First-principles data

We ran TM on NbCr3 in Immm and found that its computed band gap is 0.0 eV.
We ran SCAN+rVV10 on SrVSbO6 in P1 and found that its computed band gap is 2.1 eV.
We ran HSE06 hybrid DFT on a random alloy of Cu2MgSiSe3S in Pmn21 and found that its computed band gap is 2.3 eV.
We ran r2SCAN meta-GGA on KAuO2 in Cmcm and found that its computed band gap is 1.9 eV.
We ran GW (G₀W₀@r2SCAN) on La2Ti2O7 in C2/m and found that its computed band gap is 6.0 eV. As measured, La2Ti2O7 (P21) has an optical gap of 4.0 eV.
We ran HSE06 hybrid DFT on In4Te3 in Pnnm and found that its computed band gap is 0.5 eV. In experiments on In4Te3 (Pnnm), the band gap is 0.48 eV (In4Se3 type, orthorhombic, direct).
When C4H16I4N2O2Pb in P2_1/c is calculated with HSE06 hybrid DFT, the computed band gap is 2.6 eV.
We ran HSE06 hybrid DFT on ZnCoS2 in Pmc2_1 and found that its computed band gap is 3.2 eV.
We ran HSE06 hybrid DFT on TaGe2 in Fddd and found that its computed band gap is 0.0 eV. When TaGe2 (C40, P6222) is measured, the band gap is 0 eV (a metal, no gap).
When RaBaSrSe3 in C2/m is calculated with r2SCAN+SOC, the computed band gap is 2.4 eV.
When Gd3ScO in Pm-3m (at 4.5 GPa) is calculated with HISS (remark: not the ground state), the computed band gap is 0.0 eV.
We ran DD-r2SCANH with spin-orbit coupling on Li5CuO3 in Cccm and found that its computed band gap is 4.5 eV.
We ran r2SCANh on spinel ZnIn2O4 in Fd-3m and found that its computed band gap is 2.8 eV.
When Cu3Au2Zn2 in C2/m is calculated with r2SCAN meta-GGA, the computed band gap is 0.0 eV.
When TaRu3Al2 in P4/mmm is calculated with DFT (PBEsol), the computed band gap is 0.0 eV.
We ran DFT-LDA on ordered SrS0.25Se0.75 in P4/mmm and found that its computed band gap is 1.9 eV.